Computed values

double perovskite Ca2NiWO6
functional: PBE
crystallographic density D_x: 5.95 g cm⁻³
formation energy with respect to competing phases: 50 meV per atom
atomization energy per atom: 5.89 eV/atom

MnPtBeGa (I-4m2)
functional: r2SCAN
crystallographic density D_x: 10.51 g cm⁻³
atomization energy per atom: 4.33 eV/atom
total DOS at the Fermi energy: 0.315 per eV per atom

MnSeO4 (I-4)
functional: r²SCAN+U
crystallographic density D_x: 2.86 g cm⁻³
measured: MnSeO4 (α, NiSO4 type, Cmcm): density = 4.311 g/cm³ (X-ray density)

Ba2NiO3 (Cmcm)
functional: r²SCAN+U
crystallographic density D_x: 5.95 g cm⁻³
formation energy with respect to competing phases: 39 meV per atom

Tl4WO5 (I4)
functional: r2SCAN
crystallographic density D_x: 9.85 g cm⁻³
formation energy with respect to competing phases: -3 meV per atom
atomization energy per atom: 4.49 eV/atom

MnWF6 (R-3)
functional: r2SCAN
crystallographic density D_x: 5.17 g cm⁻³
formation energy with respect to competing phases: 59 meV per atom
atomization energy per atom: 4.77 eV/atom

Mn3Ir3Ga2B (P-62m)
functional: r2SCAN
crystallographic density D_x: 12.48 g cm⁻³
formation energy with respect to competing phases: 5 meV per atom
atomization energy per atom: 5.25 eV/atom
total DOS at the Fermi energy: 0.28 per eV per atom

cubic double perovskite Ba2ScOsO6
functional: HSE06
crystallographic density D_x: 7.48 g cm⁻³

Ac2PtSi (Fm-3m)
functional: r2SCAN
crystallographic density D_x: 10.00 g cm⁻³
atomization energy per atom: 5.12 eV/atom
total DOS at the Fermi energy: 0.022 per eV per atom

HgCrF6 (R-3)
functional: r²SCAN+rVV10
crystallographic density D_x: 5.88 g cm⁻³
formation energy with respect to competing phases: -24 meV per atom
atomization energy per atom: 3.57 eV/atom

Sr2GaTaO6 (I4/m)
functional: r2SCAN
crystallographic density D_x: 7.07 g cm⁻³
formation energy with respect to competing phases: -35 meV per atom
atomization energy per atom: 6.19 eV/atom

K2HgSnAs2 (Ibam)
functional: HSEsol
crystallographic density D_x: 5.01 g cm⁻³

BaFeO3 (R3m)
functional: r2SCAN
crystallographic density D_x: 6.16 g cm⁻³
formation energy with respect to competing phases: -69 meV per atom
atomization energy per atom: 5.31 eV/atom
measured: BaFeO3 (perovskite type): density = 6.303 g/cm³ (X-ray cell volume)

K2Pb2Se3 (I213)
functional: r²SCAN+rVV10
crystallographic density D_x: 5.77 g cm⁻³
formation energy with respect to competing phases: 16 meV per atom
atomization energy per atom: 3.24 eV/atom

BeHF (C2/m)
functional: r²SCAN+rVV10
crystallographic density D_x: 1.52 g cm⁻³
atomization energy per atom: 4.14 eV/atom

Rb2MnBr4 (I4/mmm)
functional: r²SCAN+U
crystallographic density D_x: 3.70 g cm⁻³
formation energy with respect to competing phases: 6 meV per atom